Computed values

| compound | symmetry | case | observed | theory | remark | result |
|---|---|---|---|---|---|---|
| MnN4Sr3 (001) surface | P1, No. 1 | terminated by Sr over Sr and Sr and, on the other side, terminated by SrN over N | - | r2SCAN meta-GGA | - | avg. surface energy γ_s 0.85 J/m2; mean tensile surface stress averaged over in-plane directions 0.4 N/m |
| AlLa3S7Zn | P6_3, No. 173 | - | - | r2SCAN meta-GGA | - | per-axis rms displacement of La atoms from equilibrium at 298 K 0.092 Å; per-axis rms displacement of Zn atoms from equilibrium at 298 K 0.116 Å; per-axis rms displacement of Al atoms from equilibrium at 298 K 0.091 Å; per-axis rms displacement of S atoms from equilibrium at 298 K 0.097 Å |
| ScPaTi2O8 | I-4 | - | - | r2SCAN meta-GGA | - | ΔE(VB1–VB2) 0.27 eV |
| ZnTe | F-43m | Al on Zn's site | - | HSE06 hybrid DFT | - | net spin moment at charge +1 0 μ_B |
| Ba2Rh | C2/m, No. 12 | - | - | r2SCAN+rVV10 | - | smallest rhodium–rhodium separation d_min 2.67 Å; shortest Ba–Rh bond length 2.97 Å |
| YTaO4(010) covered by Ru(0001) | - | - | - | r2SCAN+rVV10 with HSE06 band edges | - | n-SBH 1.39 eV |
| monoclinic GdNbO4 | - | - | - | r2SCAN meta-GGA | - | α_a (300 K) 37.0 ppm/K; b-axis CTE at 300 K 13.0 ppm/K; coefficient of thermal expansion (CTE) in the c direction at 300 K 21.0 ppm/K |
| CaCdPb | P-62m | electrons | - | r2SCAN + spin-orbit coupling | The undoped crystal's own electrons and holes change the coefficient by 10 μV/K or more up to 10²¹ per cm³ at 300 K, up to 10²¹ at 600 K and up to 10²¹ at 900 K, and the second set's often at heavier doping and lower temperature too. Those values hang on the overlap, and on giving electrons and holes the same relaxation time. r2SCAN can close a real gap. HSE06 gives these bands no gap | thermopower at 900 K for a doping level of 1e+18 cm⁻³ -59 μV/K; thermopower at 900 K for a doping level of 1e+19 cm⁻³ -59 μV/K; thermopower at 900 K for a doping level of 1e+20 cm⁻³ -58 μV/K; thermopower at 900 K for a doping level of 1e+21 cm⁻³ -39 μV/K |
| In2AlPSb2 | Imm2 | - | - | WC | - | volume per atom 29.8 Å^3/atom |
| columbite-type MgO6V2 | - | vanadium-on-Mg antisite defect | - | DD-RSH-CAM | - | (2-/1-) defect level above the top of the valence band 3.06 eV; (2-/1-) defect level below the bottom of the conduction band 1.43 eV |
| LaCoRuB2 | I-4m2 | - | - | r2SCAN meta-GGA | - | B_0 132 GPa |
| BaCrO4 | I4_1/a, No. 88 | - | BaCrO4 (Pnma): band gap 2.6 eV | r2SCAN meta-GGA | - | computed electronic band gap 2.71 eV |